Simulation summary

monoclinic Re2S5TeW (Cm) was studied in r2SCAN+D3(BJ), where its mean distance from the Re site to its 6 nearest neighbours equals 2.440 Å.